First-principles data

tetragonal Cr3Ba2As2O2 (No. 139); DFT-r2SCAN; mean on site force constant (Ba): 100 N/m; mean on site force constant (Cr): 136 N/m; mean on site force constant (As): 119 N/m; mean on site force constant (O): 121 N/m
monoclinic Sn4AuNi (No. 14); DFT-r2SCAN; resistivity times mean free path along worst axis: 25.1 ×10⁻¹⁶ Ω m²